Simulation summary

compound  space group  theory  lowest optical phonon at the zone centre (negative if imaginary) [cm⁻¹]  mean electronic relative permittivity  long-wavelength refractive index (mean over directions)
K2TlBiI4Br2  P1, #1  r²SCAN  26.37  4.130  2.032